Simulation summary

At the r2SCAN meta-GGA level, chalcopyrite MgSiAs2 (I-42d) (under 2 GPa) shows a volume change of -2.861 %.
At the r2SCAN meta-GGA level, Cu2ZnPbSe4 (I-4) (at 6 GPa) shows a volume change of -7.966 %.
According to GGA-PBEsol, Ba2PdAuP2 (P-6m2) (at 2 GPa) has a volume change of -2.640 %.
According to r2SCAN meta-GGA, tetragonal YLu5Ru4Ni2 intermetallic (I4/mmm) (under 1.5 GPa) has a volume change of -1.209 %.